{"compound": "Li5Cu2C12", "space_group": "P-6m2", "method": "GGA-PBE", "bulk modulus B0 [GPa]": 96}
{"compound": "Y2CdS4 thiospinel", "system": "temperature: 300", "method": "r²SCAN", "highest principal lattice thermal conductivity (LTC) at room temperature from an r2SCAN phonon BTE calculation [W/(m·K)]": 6.03, "κL (avg., isotopically pure, 300 K, r2SCAN-BTE) [W/(m·K)]": 6.05, "4-phonon to total scattering rate ratio for heat-carrying modes (phonon BTE, r2SCAN, 300 K) [%]": 8, "κ-weighted median phonon MFP (r2SCAN, BTE, 300 K) [nm]": 163.4, "κph,a (300 K, r2SCAN BTE) [W/(m·K)]": 6.03, "lattice thermal cond. κ_latt ∥ b (T = 300 K, r2SCAN, Boltzmann eq.) [W/(m·K)]": 6.03}
{"compound": "calcium silicofluoride", "space_group": "Fm-3m", "method": "vdW-DF-C09", "Voigt-Reuss-Hill Poisson ratio ν_VRH": 0.324, "polycrystalline longitudinal elastic wave velocity vl [km s⁻¹]": 6.550, "polycrystalline transverse sound velocity [km s⁻¹]": 3.340, "Debye temperature from elastic wave velocities [K]": 449.2}
{"compound": "Y4Ru5Ir3B8", "space_group": "C2", "method": "GGA-PBE", "mass per unit volume [g/cm^3]": 8.71, "energy above the convex hull of competing phases [meV/atom]": -7, "atomisation energy per atom [eV/atom]": 6.78, "total DOS at the Fermi energy [per eV per atom]": 0.24}